At the r²SCAN level, orthorhombic Cs2CrO4 (Pnma) shows a mean atoms-in-molecules (AIM) basin volume for Cs of 34.7 Å^3, a mean atoms-in-molecules (AIM) basin volume for Cr of 7.1 Å^3 and a mean atoms-in-molecules (AIM) basin volume for O of 18.2 Å^3.
At the r²SCAN level, Ba2RhAu (P21/m) shows a mean atoms-in-molecules (AIM) basin volume for Ba of 29.0 Å^3, a mean atoms-in-molecules (AIM) basin volume for Rh of 31.6 Å^3 and a mean atoms-in-molecules (AIM) basin volume for Au of 33.2 Å^3.
According to r2SCAN+rVV10, triclinic C20H28Br2N8 (P-1) has a mean atoms-in-molecules (AIM) basin volume for C of 8.7 Å^3, a mean atoms-in-molecules (AIM) basin volume for H of 6.4 Å^3, a mean atoms-in-molecules (AIM) basin volume for N of 13.0 Å^3 and a mean atoms-in-molecules (AIM) basin volume for Br of 35.6 Å^3.
At the r²SCAN level, Y2MgAl2 (Cmmm) shows a mean atoms-in-molecules (AIM) basin volume for Y of 19.6 Å^3, a mean atoms-in-molecules (AIM) basin volume for Mg of 23.2 Å^3 and a mean atoms-in-molecules (AIM) basin volume for Al of 28.9 Å^3.